## Pt<sub>5</sub>AlSn (space group #123)
HSE06 hybrid DFT results
conventional cell volume: 116.2 Å³
number of formula units Z: 1